DFT results

r2SCAN+U run on Ba3U2VO9 (space group P-3m1) finished: distance to the convex hull = 7 meV per atom, ρ = 7.63 g/cm^3
DFT (r2SCAN) run on monoclinic YAg2BiS4 (space group P2/m) finished: distance to the convex hull = 26 meV per atom, cohesive energy per atom = 3.91 eV/atom, ρ = 6.09 g/cm^3, formation energy with SOC = -0.875 eV/atom
r2SCAN+rVV10 run on Cs2LiGdI6 (space group Fm-3m) finished: distance to the convex hull = 1 meV per atom, cohesive energy per atom = 3.28 eV/atom, ρ = 4.69 g/cm^3, formation energy with SOC = -1.645 eV/atom
r2SCAN+rVV10 run on GdDyS2Br2 (space group Pmm2) (remark: 4f levels left out) finished: distance to the convex hull = 16 meV per atom, ρ = 5.14 g/cm^3, net magnetic moment excluding Dy 4f moments = 0.00 μB per formula unit